DFT results

Mg1 Se2 Zn1 in P3m1, vacant Se site (VSe), Wyckoff position 1a at (0, 0, 0.62), chemical potentials most favourable to the defect by r²SCAN+rVV10 with HSE06 band edges (remark: further charges may be stable) -> formation energy with Fermi level in mid gap 1.67 eV